First-principles data

C<sub>6</sub>H<sub>6</sub>N<sub>2</sub>O (No. 14) | r2SCAN+rVV10 | cell volume V: 532.2 Å³ | number of atoms in the cell: 60
SnWO4 (P213) | PBE0 | cell volume V: 432.2 Å³ | number of atoms in the cell: 24
SrPd3In2 (P6/mmm) | DFT (r2SCAN) | cell volume V (Z = 1): 126.8 Å³
CuHgMn<sub>2</sub>O<sub>6</sub> (No. 12) | DFT (r2SCAN) | cell volume V: 288.6 Å³ | number of formula units Z: 2 | volume per atom: 14.43 Å³
Co<sub>2</sub>PdSn<sub>2</sub> (No. 139) | DFT (r2SCAN) | cell volume V (Z = 2): 169.0 Å³
CuMg<sub>3</sub>O<sub>4</sub> (No. 139) | r2SCAN+U+rVV10 | cell volume V: 148.2 Å³ | number of formula units Z: 2
VFeCoAl (F-43m) | DFT (PBEsol) | cell volume V (Z = 4): 181.4 Å³
NaH<sub>5</sub>P<sub>2</sub>O<sub>6</sub> (No. 9) | DFT (r2SCAN) | cell volume V (Z = 4): 570.6 Å³
Fe<sub>6</sub>SnGeC<sub>2</sub> (No. 123) | PET-OMat-S (machine-learned potential) | cell volume V: 107.7 Å³ | number of atoms in the cell: 10 | volume per atom: 10.77 Å³
TaCu<sub>3</sub> (No. 123) | EAM (force field) (remark: doubtful) | cell volume V: 49.88 Å³ | number of atoms in the cell: 4 | volume per atom: 12.47 Å³
ZrTi<sub>3</sub>O<sub>8</sub> (No. 6) | hybrid DFT (HSE06) | cell volume V: 145.6 Å³ | number of formula units Z: 1
Li<sub>2</sub>Fe<sub>3</sub>N<sub>3</sub> (No. 1) | DFT (r2SCAN) | cell volume V: 80.00 Å³ | number of formula units Z: 1 | volume per atom: 10.00 Å³